{"formula": "Ti2AlC", "sg": "R-3m", "expt.": "Ti2AlC (P63/mmc): heat capacity 78 J/(mol K) (ceramic, 298 K)", "xc": "r2SCAN", "isochoric heat capacity (50 K) [J/(mol K)]": 6.8, "isochoric heat capacity (100 K) [J/(mol K)]": 30.4, "isochoric heat capacity (200 K) [J/(mol K)]": 62.4, "isochoric heat capacity (298 K) [J/(mol K)]": 78.0, "isochoric heat capacity (600 K) [J/(mol K)]": 93.2, "isochoric heat capacity (1000 K) [J/(mol K)]": 97.2}
{"formula": "Mn2VS4", "sg": "P-1", "xc": "r2SCAN", "isochoric heat capacity (50 K) [J/(mol K)]": 30.1, "isochoric heat capacity (100 K) [J/(mol K)]": 84.0, "isochoric heat capacity (200 K) [J/(mol K)]": 139.3, "isochoric heat capacity (298 K) [J/(mol K)]": 156.8, "isochoric heat capacity (600 K) [J/(mol K)]": 170.1, "isochoric heat capacity (1000 K) [J/(mol K)]": 172.9}
{"formula": "ordered Ba0.5Sr1.5Sn", "sg": "Pmc21", "xc": "r2SCAN", "isochoric heat capacity (50 K) [J/(mol K)]": 46.2, "isochoric heat capacity (100 K) [J/(mol K)]": 65.4, "isochoric heat capacity (200 K) [J/(mol K)]": 72.3, "isochoric heat capacity (298 K) [J/(mol K)]": 73.5, "isochoric heat capacity (600 K) [J/(mol K)]": 74.4, "isochoric heat capacity (1000 K) [J/(mol K)]": 74.7}
{"formula": "BaSb2F12", "sg": "P-1", "xc": "r2SCAN+rVV10", "isochoric heat capacity (50 K) [J/(mol K)]": 80, "isochoric heat capacity (100 K) [J/(mol K)]": 164, "isochoric heat capacity (200 K) [J/(mol K)]": 258, "isochoric heat capacity (298 K) [J/(mol K)]": 304, "isochoric heat capacity (600 K) [J/(mol K)]": 352, "isochoric heat capacity (1000 K) [J/(mol K)]": 366}
{"formula": "Ba2HfTiO6", "sg": "P4mm", "xc": "r2SCAN", "isochoric heat capacity (50 K) [J/(mol K)]": 40, "isochoric heat capacity (100 K) [J/(mol K)]": 99, "isochoric heat capacity (200 K) [J/(mol K)]": 171, "isochoric heat capacity (298 K) [J/(mol K)]": 204, "isochoric heat capacity (600 K) [J/(mol K)]": 236, "isochoric heat capacity (1000 K) [J/(mol K)]": 244}
{"formula": "YBiO3", "sg": "Pnma", "xc": "r2SCAN", "isochoric heat capacity (50 K) [J/(mol K)]": 24.0, "isochoric heat capacity (100 K) [J/(mol K)]": 53.5, "isochoric heat capacity (200 K) [J/(mol K)]": 90.0, "isochoric heat capacity (298 K) [J/(mol K)]": 105.5, "isochoric heat capacity (600 K) [J/(mol K)]": 119.5, "isochoric heat capacity (1000 K) [J/(mol K)]": 122.5}
{"formula": "NaHSeO4", "sg": "P21/c", "xc": "r2SCAN", "isochoric heat capacity (50 K) [J/(mol K)]": 28.0, "isochoric heat capacity (100 K) [J/(mol K)]": 59.5, "isochoric heat capacity (200 K) [J/(mol K)]": 95.9, "isochoric heat capacity (298 K) [J/(mol K)]": 116.9, "isochoric heat capacity (600 K) [J/(mol K)]": 147.0, "isochoric heat capacity (1000 K) [J/(mol K)]": 160.3}
{"formula": "aluminum thiophosphate (AlPS4)", "sg": "I222", "xc": "r2SCAN+rVV10", "isochoric heat capacity (50 K) [J/(mol K)]": 34.2, "isochoric heat capacity (100 K) [J/(mol K)]": 63.6, "isochoric heat capacity (200 K) [J/(mol K)]": 102.6, "isochoric heat capacity (298 K) [J/(mol K)]": 122.4, "isochoric heat capacity (600 K) [J/(mol K)]": 141.6, "isochoric heat capacity (1000 K) [J/(mol K)]": 146.4}